| Formula | Symmetry | Case | Theory | Remark | Result |
|---|---|---|---|---|---|
| a-ZnO-Al2O3-In2O3 (molar ratio 88.9:6.1:5) | - | - | r2SCAN meta-GGA | a learned potential made the glass | static dielectric constant 11.771 |
| Sr3B2S6 | #15 | Si at the B position | DD-RSH-CAM | - | transition level above valence band (+1/0) 2.39 eV; transition level below conduction band (+1/0) 1.84 eV; transition level above valence band (0/-1) 2.79 eV; transition level below conduction band (0/-1) 1.43 eV |
| Ga2ZnTeSe3 | #1 | n-type carriers | HSE06+SOC | - | highest power factor over relaxation time (300 K) 4.1 ×10¹⁰ W/(m K² s); highest power factor over relaxation time (600 K) 16 ×10¹⁰ W/(m K² s); highest power factor over relaxation time (900 K) 35 ×10¹⁰ W/(m K² s) |
| BaGeP2 | #122 | at 300 kelvin | r²SCAN+rVV10 | - | cubic forces at classical thermal displacements percent of harmonic 19; four phonon percent of heat carrying phonons scattering 14; tunnelling percent of conductivity 8 |